GeP (R$\bar{3}$m, #166), at 300 K by r²SCAN+rVV10 → median velocity of phonons carrying heat along the worst-conducting direction 1.9 km/s, median τ$_{ph}$ (heat carriers, lowest-κ direction) 460 ps
Mn$_2$RhSe$_4$ (Cm, #8), at 300 K by DFT-r2SCAN → median velocity of phonons carrying heat along the worst-conducting direction 1.4 km/s, median τ$_{ph}$ (heat carriers, lowest-κ direction) 7.8 ps
CsMgCl$_3$ (P6$_3$/mmc, #194), at 300 K by r²SCAN+rVV10 → median heat-carrier speed in the most thermally conductive direction 2.6 km/s, median phonon lifetime (heat-carrying modes, κ$_{max}$ direction) 1.6 ps
KSrVO$_4$ (P2$_1$2$_1$2$_1$, #19), at 600 K by DFT-r2SCAN → median heat-carrier speed 2.7 km/s